Computed values

crystal  symmetry  theory  remark  result
Mg2CdHg2S5  I-4m2  DFT (LDA)  -  conventional cell volume 469.3 Å³; number of formula units Z 2
V6PdPt  Pm-3  OFR2  -  volume of the conventional unit cell (8 atoms) 108.0 Å³
Ta2NbAu2  I4/mmm  DFT-r2SCAN  -  conventional cell volume 175.9 Å³; number of formula units Z 2
Ga3Al2P2As3  Cm  DFT-PBEsol  -  volume of the unit cell 434.7 Å³; number of formula units Z 2
Sr3GeS  Pm-3m  BEEF-vdW  -  unit cell volume (Z = 1) 181.1 Å³
Cu5AuSn2  Amm2  DFT-PBEsol  -  cell volume 236.1 Å³; number of atoms in the cell 16
IrZnGa  P-62m  PET-OMAD-S (machine-learned potential)  -  conventional cell volume (Z = 3) 129.3 Å³; volume per atom 14.36 Å³
GaB3N3Sb  Pmm2  vdW-DF-C09  -  unit cell volume 141.2 Å³; number of formula units Z 1; volume per atom 17.65 Å³
L21 Rh2MnSb  -  DFT-r2SCAN  -  volume of the unit cell 247.8 Å³; number of formula units Z 4
KFeO  I4/mmm  DFT-r2SCAN  -  cell volume 496.8 Å³; number of atoms in the cell 24
KCuZnTiSe3S  P1  DFT-r2SCAN  -  conventional cell volume 221.9 Å³; number of atoms in the cell 8
Pt3AgCu4  P2/m  PET-OMat-S (machine-learned potential)  -  cell volume (Z = 1) 112.6 Å³
CoNi3GaGe3  Pm  DFT-r2SCAN  -  unit-cell volume (8 atoms) 105.5 Å³; volume per atom 13.19 Å³
high-temperature tetragonal NbPO5  -  DFT-HSE06  -  volume of the unit cell (14 atoms) 171.2 Å³
IrTa2O7  P1  r2SCAN+rVV10  -  unit cell volume (20 atoms) 230.2 Å³
ZrV2Se4  Cm  DFT-r2SCAN  -  unit cell volume (Z = 2) 296.0 Å³
K2Li4PSb  Pmm2  PET-MAD-S 1.6 (machine-learned potential)  -  unit cell volume 193.7 Å³; number of formula units Z 1
HfScIr2  P4_2/mmc  DFT-PBEsol  -  conventional cell volume 268.1 Å³; number of formula units Z 4
spinel ZnGa2O4  -  DFT-HSE06  -  cell volume (56 atoms) 579.0 Å³
Mo2CuAl  P4/mmm  r2SCAN+rVV10  -  unit cell volume (Z = 1) 57.11 Å³
La4PdAg3  P4/mmm  PET-OMat-S (machine-learned potential)  -  unit cell volume (Z = 1) 218.4 Å³; volume per atom 27.30 Å³
V4TiO8  C2/m  DFT-PBEsol  not the ground state  cell volume V 271.5 Å³; number of formula units Z 2
diamond cubic Sn  -  GFN1-xTB (tight binding)  -  cell volume (8 atoms) 275.4 Å³
Ti4MoNi  P4/mmm  DFT-r2SCAN  -  unit cell volume 92.06 Å³; number of atoms in the cell 6; volume per atom 15.34 Å³